As₂In₄NSb (space group Pmm2)
functional: r2SCAN+D3(BJ)-ATM+SOC
cell volume: 205.2 Å³
number of atoms in the cell: 8

Pb3Sn (space group C2/m)
functional: PET-OMAD-S (machine-learned potential)
remark: doubtful
unit-cell volume: 232.7 Å³
number of atoms in the cell: 8